SevenNet-l3i5 (machine-learned potential) run on Mo3As2P [R32] finished: cell volume V (hexagonal axes) = 285.9 Å³, number of atoms in the cell = 18
r2SCAN meta-GGA run on Nb3V3C5N [P4/mmm] finished: unit cell volume = 122.1 Å³, number of formula units Z = 1, volume per atom = 10.17 Å³
r²SCANh run on BaHgO2 [Pnnm] finished: unit-cell volume (8 atoms) = 167.6 Å³, volume per atom = 20.95 Å³
r2SCAN meta-GGA run on NaBaCdSb [F-43m] finished: unit cell volume (Z = 4) = 526.7 Å³
PBE+D3 run on Pd3P2S8 [P-3m1] finished: unit-cell volume (13 atoms) = 291.2 Å³
BEEF-vdW run on Ag2CdSTe [P3m1] finished: unit-cell volume = 130.4 Å³, number of formula units Z = 1
r2SCAN meta-GGA run on Pt9ZnAl2 [P4/mmm] finished: unit cell volume = 176.9 Å³, number of atoms in the cell = 12
r2SCAN meta-GGA run on Ru6Ge2Si [P-6] finished: cell volume = 126.1 Å³, number of atoms in the cell = 9
r2SCAN meta-GGA run on L12 LiAl3 finished: volume of the unit cell (Z = 1) = 64.04 Å³, volume per atom = 16.01 Å³
r²SCAN+rVV10 run on Ba2Sr3Pd [Immm] finished: unit-cell volume (Z = 2) = 597.7 Å³, volume per atom = 49.80 Å³
r2SCAN meta-GGA run on Ti2ZrCN2 [P3m1] finished: cell volume = 63.93 Å³, number of formula units Z = 1
DFT (PBEsol) run on ordered ZnSe0.4Te0.6 [R3m] finished: cell volume (hexagonal axes) = 771.0 Å³, number of atoms in the cell = 30
HSEsol run on BaRuO3 [P21/m] finished: unit cell volume = 133.6 Å³, number of atoms in the cell = 10
DFT-LDA run on Pd2Si [Fm-3m] finished: unit-cell volume (12 atoms) = 176.5 Å³
r2SCAN meta-GGA run on Y2O2Te [P-3m1] finished: volume of the conventional unit cell = 95.05 Å³, number of formula units Z = 1
r2SCAN meta-GGA run on Ca2Rh3Sb [R-3m] finished: conventional cell volume (hexagonal axes) = 342.5 Å³, number of formula units Z = 3
r²SCAN+D4 run on P2Br4 [P-1] finished: unit cell volume (6 atoms) = 189.7 Å³
r²SCAN+rVV10 run on ThV6Sn6 [P6/mmm] finished: cell volume = 242.3 Å³, number of atoms in the cell = 13
r2SCAN meta-GGA run on ScIrCoGe [F-43m] finished: volume of the unit cell = 230.9 Å³, number of atoms in the cell = 16
r2SCAN meta-GGA run on MgCu2SnSe3Te [Cm] finished: cell volume V = 406.7 Å³, number of formula units Z = 2, volume per atom = 25.42 Å³
DFT (PBE) run on Zr5AlSb3 [P6_3/mcm] finished: volume of the conventional unit cell (18 atoms) = 384.5 Å³, volume per atom = 21.36 Å³
TM run on Ti3Mo3IrAl [R3] finished: volume of the unit cell (hexagonal axes) = 368.3 Å³, number of formula units Z = 3
r2SCAN meta-GGA run on Gd2HgO4 [C2/m] finished: unit cell volume (Z = 4) = 433.7 Å³
r²SCAN+rVV10 run on Sc2MnRu2Sn [P-3m1] finished: unit cell volume = 99.27 Å³, number of atoms in the cell = 6, volume per atom = 16.55 Å³